DFT results

Compound, Symmetry, Case, Theory, Paramagnet's gap by DMFT [eV], Mass enhancement by DMFT, "Electronic heat capacity coefficient γ by DMFT, per formula unit [mJ/(mol K²)]", Paramagnet's largest lasting local moment along one axis by DMFT [μB], Largest instantaneous local moment along one axis by DMFT [μB]
FeHf₄C₃P₂, P2₁/m, "double counting: fixed, bands: r2scan, kelvin: 600", "r2SCAN+DMFT at 600 K with a fixed double counting, paramagnetic", 0.0, 1.29, 13.6, 0.38, 1.67